When orthorhombic CsLiP$_2$O$_6$ (space group Fdd2) is calculated with DFT (r2SCAN), the n(Cs 5p) per atom summed over filled states is 6.0, the mean energy of the filled cesium 5p states measured from the valence band edge is -5.48 eV, the n(P 3p) per atom summed over filled states is 1.2, the mean energy of the filled phosphorus 3p states measured from the valence band edge is -5.34 eV, the n(O 2p) per atom summed over filled states is 5.1 and the mean energy of the filled oxygen 2p states measured from the valence band edge is -2.57 eV.

We ran DFT (r2SCAN) on cubic ScPdAgIn (space group F$\bar{4}$3m) and found that its n(In 5s) per atom summed over filled states is 1.2, its occupied In 5s band center relative to the Fermi level is -6.27 eV, its n(In 5p) per atom summed over filled states is 2.7 and its occupied In 5p band center relative to the Fermi level is -2.79 eV.

We ran r2SCAN+rVV10 on tetragonal Ba$_8$Bi$_4$H$_2$O (space group I4/mmm) and found that its n(O 2p) per atom summed over filled states is 5.3, its mean energy of the filled oxygen 2p states measured from the valence band edge is -2.88 eV, its n(H 1s) per atom summed over filled states is 1.6 and its mean energy of the filled hydrogen 1s states measured from the valence band edge is -3.48 eV.

When monoclinic Tl$_2$MnNpTe$_4$ (space group P2/m) is calculated with r2SCAN+rVV10, the n(Tl 6s) per atom summed over filled states is 1.9, the occupied Tl 6s band center relative to the Fermi level is -5.14 eV, the n(Tl 6p) per atom summed over filled states is 1.1, the n(Mn 3d) per atom summed over filled states is 5.4, the occupied Mn 3d band center relative to the Fermi level is -3.55 eV and the n(Np 6d) per atom summed over filled states is 2.3.

When monoclinic Ir$_2$Ga$_9$ (space group P2$_1$/c) is calculated with DFT (r2SCAN), the n(Ir 5d) per atom summed over filled states is 8.0, the occupied Ir 5d band center relative to the Fermi level is -3.62 eV, the n(Ga 4s) per atom summed over filled states is 1.1, the occupied Ga 4s band center relative to the Fermi level is -6.47 eV, the n(Ga 4p) per atom summed over filled states is 2.0 and the occupied Ga 4p band center relative to the Fermi level is -4.35 eV.

When La5Y3 (space group Cmmm) is calculated with DFT (r2SCAN), the n(La 5d) per atom summed over filled states is 2.4, the occupied La 5d band center relative to the Fermi level is -0.87 eV, the n(La 4f) per atom summed over filled states is 0.1, the n(Y 4d) per atom summed over filled states is 1.8 and the occupied Y 4d band center relative to the Fermi level is -0.75 eV.

When rhombohedral Li$_2$BiIO$_6$ (space group R$\bar{3}$) is calculated with DFT (r2SCAN), the n(O 2p) per atom summed over filled states is 5.1 and the mean energy of the filled oxygen 2p states measured from the valence band edge is -2.66 eV.

We ran DFT (r2SCAN) on monoclinic Ba$_2$AgIn$_2$ (space group C2/m) and found that its n(In 5p) per atom summed over filled states is 2.8 and its occupied In 5p band center relative to the Fermi level is -1.37 eV.

When tetragonal ordered Hf$_{0.5}$Zr$_{0.5}$Al (space group P4/mmm) is calculated with DFT (r2SCAN), the n(Hf 5d) per atom summed over filled states is 3.1, the occupied Hf 5d band center relative to the Fermi level is -1.92 eV, the n(Zr 4d) per atom summed over filled states is 3.3, the occupied Zr 4d band center relative to the Fermi level is -1.82 eV, the n(Al 3p) per atom summed over filled states is 2.2 and the occupied Al 3p band center relative to the Fermi level is -2.82 eV.

We ran r2SCAN+rVV10 on monoclinic C$_2$H$_6$CsNO$_4$S$_2$ (space group P2$_1$/c) and found that its n(N 2p) per atom summed over filled states is 4.2, its mean energy of the filled nitrogen 2p states measured from the valence band edge is -2.12 eV, its n(H 1s) per atom summed over filled states is 0.6, its mean energy of the filled hydrogen 1s states measured from the valence band edge is -4.62 eV, its n(S 3p) per atom summed over filled states is 1.5 and its mean energy of the filled sulfur 3p states measured from the valence band edge is -6.03 eV.

We ran DFT (r2SCAN) on monoclinic Y$_6$N$_3$SeS$_2$ (space group C2/m) and found that its n(S 3p) per atom summed over filled states is 4.7 and its occupied S 3p band center relative to the Fermi level is -4.91 eV.

When V-phase Mg$_2$Cu$_6$Al$_5$ is calculated with DFT (r2SCAN), the n(Cu 3d) per atom summed over filled states is 9.7, the occupied Cu 3d band center relative to the Fermi level is -3.76 eV, the n(Al 3p) per atom summed over filled states is 2.7 and the occupied Al 3p band center relative to the Fermi level is -3.75 eV.

When cubic ThRhSb (space group F$\bar{4}$3m) is calculated with r2SCAN+rVV10, the n(Th 6d) per atom summed over filled states is 2.8, the mean energy of the filled thorium 6d states measured from the valence band edge is -2.19 eV, the n(Th 5f) per atom summed over filled states is 0.5, the mean energy of the filled thorium 5f states measured from the valence band edge is -1.99 eV, the n(Rh 4d) per atom summed over filled states is 8.3 and the mean energy of the filled rhodium 4d states measured from the valence band edge is -2.21 eV.

We ran DFT (r2SCAN) on monoclinic LaNi$_3$AuGa (space group P2/m) and found that its n(La 5d) per atom summed over filled states is 2.3, its occupied La 5d band center relative to the Fermi level is -3.01 eV, its n(La 4f) per atom summed over filled states is 0.2, its occupied La 4f band center relative to the Fermi level is -2.10 eV, its n(Ni 3d) per atom summed over filled states is 8.9 and its occupied Ni 3d band center relative to the Fermi level is -1.77 eV.

When Ba4TiP4 (space group P-43n) is calculated with r2SCAN+rVV10, the n(Ba 5p) per atom summed over filled states is 6.0, the mean energy of the filled barium 5p states measured from the valence band edge is -12.94 eV, the n(Ti 3d) per atom summed over filled states is 2.8, the mean energy of the filled titanium 3d states measured from the valence band edge is -1.46 eV, the n(P 3p) per atom summed over filled states is 4.6 and the mean energy of the filled phosphorus 3p states measured from the valence band edge is -1.20 eV.

We ran r2SCAN+U on Ba2Bi2CuMgF14 (space group C2/c) and found that its n(Ba 5p) per atom summed over filled states is 6.0, its mean energy of the filled barium 5p states measured from the valence band edge is -9.67 eV, its n(Bi 6s) per atom summed over filled states is 1.9, its mean energy of the filled bismuth 6s states measured from the valence band edge is -6.91 eV, its n(Bi 6p) per atom summed over filled states is 1.0 and its mean energy of the filled bismuth 6p states measured from the valence band edge is -3.86 eV.